Simulation summary

DFT-r2SCAN run on Nd2Rh2AuSi3 [Amm2] finished: unit-cell volume = 300.2 Å³, number of formula units Z = 2, volume per atom = 18.76 Å³
r2SCAN0 run on MAX-phase V₂GeC finished: unit-cell volume (Z = 2) = 90.88 Å³
DFT-r2SCAN run on In₉B₂₈N₃₇ [#143] finished: unit-cell volume (74 atoms) = 831.8 Å³
DFT-r2SCAN run on calcite LuBO₃ finished: unit-cell volume (hexagonal axes) = 340.5 Å³, number of formula units Z = 6
DFT (LDA) run on Y₃PBi₂ [#164] finished: unit-cell volume = 157.9 Å³, number of atoms in the cell = 6
DFT-PBEsol run on LiCaC₂N [#8] finished: unit-cell volume = 121.9 Å³, number of atoms in the cell = 10
PET-OMat-S (machine-learned potential) run on L12 Pt3Pb [Pm-3m] finished: unit-cell volume (Z = 1) = 70.34 Å³
DFT-HSE06 run on BaAgHgAlS4 [I-4] finished: unit-cell volume = 385.9 Å³, number of formula units Z = 2
PET-OMat-S (machine-learned potential) run on TaCo [#221] (remark: not the ground state) finished: unit-cell volume (Z = 1) = 29.11 Å³
SevenNet-0 (machine-learned potential) run on Cu3CdO4 [R-3m] finished: unit-cell volume (hexagonal axes) = 503.2 Å³, number of atoms in the cell = 48, volume per atom = 10.48 Å³
DFT-HSE06 run on Zr₄C₂SbS [#187] finished: unit-cell volume = 131.9 Å³, number of atoms in the cell = 8
r2SCAN+U run on MgMnO₄ [#20] finished: unit-cell volume = 285.8 Å³, number of atoms in the cell = 24, volume per atom = 11.91 Å³
DFT-PBE run on Ga6P2As3Sb [Cm] finished: unit-cell volume = 568.4 Å³, number of formula units Z = 2, volume per atom = 23.69 Å³
PET-OMAD-S (machine-learned potential) run on Hf₃Zr₃RuN₇ [#107] finished: unit-cell volume = 317.9 Å³, number of atoms in the cell = 28
DFT (LDA) run on CaC2-type BaO₂ finished: unit-cell volume (Z = 2) = 93.83 Å³, volume per atom = 15.64 Å³
BEEF-vdW run on Ta₂NbRu₂Cu [#99] finished: unit-cell volume (6 atoms) = 95.70 Å³